Calculated properties

1. Ti2Nb3 (space group I4/mmm), start: r²SCAN: G0W0@r²SCAN G0W0 electron lifetime at 2 eV 4.59 fs, λ_IMFP of electrons at an energy of 2 eV (G0W0) 2.6 nm, G0W0 quasiparticle lifetime of holes 2 eV below the Fermi level 2.6 fs, hot-hole inelastic mean free path λh at 2 eV from one-shot GW 0.9 nm, λ_IMFP of electrons at an energy of 5 eV (G0W0) 0.5 nm
2. BaSr2CaSb2O (space group I4mm): r²SCAN + SOC (remark: The undoped crystal's own electrons and holes change the coefficient by 10 μV/K or more up to 10¹⁸ per cm³ at 900 K, and the second set's often at heavier doping and lower temperature too. Those values hang on the gap, and on giving electrons and holes the same relaxation time. r2SCAN usually makes a gap too narrow. HSE06 gives these bands a gap of 1.27 eV) intrinsic Saa(600 K) -141 μV/K, intrinsic Saa(900 K) -142 μV/K, undoped thermopower at 600 K with ∇T along c -878 μV/K, undoped thermopower at 900 K with ∇T along c -590 μV/K
3. BaCa2Au4 (space group Immm): r²SCAN+rVV10 net magnetic moment μ 0.00 μB per atom
4. Ba2OI2(010) (space group Ibam): r2SCAN meta-GGA (remark: about 0.5 eV more on a face of like energy) surface electron affinity (semilocal DFT) 2.29 eV, surface IE (semilocal DFT) 5.76 eV
5. Mg6Ir2Pd (space group P-3m1): r2SCAN meta-GGA real relative permittivity (n² − k²) at 633 nm -8.5, optical dielectric constant (imaginary part, 633 nm) 16
6. Li2CeAcTe4 (space group P2/m): r²SCAN+rVV10 E_hull 43 meV per atom, energy of cohesion 4.22 eV atom⁻¹, D_calc 5.74 g/cm3, formation enthalpy with spin-orbit coupling -1.536 eV atom⁻¹
7. Cu2NiMn3O8 (space group R-3m): r²SCAN+U B/G 2.98, longitudinal sound velocity 6.68 km s⁻¹, shear-wave speed cs 3.22 km s⁻¹, average elastic wave velocity vm 3.62 km s⁻¹, θD 497 K, minimum lattice thermal conductivity κ_min 1.6 W m⁻¹ K⁻¹
8. RbLuSe2(10-14) [R-3m] on top of Al2O3(0001) [R-3c], lattice match 2: r²SCAN+rVV10 separation work 1.18 J/m2, shortest nearest-neighbour distance across the interface 2.40 Å, interface dipole potential -0.363 eV